Calculated properties

r2SCAN+rVV10 with HSE06 band edges predicts that the I self-interstitial in BiTeI (space group P2₁/m) (equilibrated with the crystal's decomposition phases) (remark: further charges may be stable) has a formation energy with Fermi level in mid gap of 2.27 eV.
r2SCAN with HSE06 band edges predicts that F replacing O in Ca₂TiSnSi₂O₁₀ (space group P1̄) (Wyckoff 2i, x = 0.27, y = 0.39, z = 0.6, growth conditions giving the defect its lowest formation energy) (remark: further charges may be stable) has a formation energy with Fermi level in mid gap of 0.39 eV.
r2SCAN with HSE06 band edges predicts that a H interstitial defect in X2-Y₂SiO₅ (in the growth environment that most promotes this defect) has a formation energy with Fermi level in mid gap of 1.02 eV.
r2SCAN with HSE06 band edges gives an O vacancy in R-Nb₂O₅ (space group C2/m) (Wyckoff 4i, x = 0.15, y = 0, z = 0.51, growth conditions giving the defect its lowest formation energy) (remark: further charges may be stable) a formation energy with Fermi level in mid gap of -1.31 eV.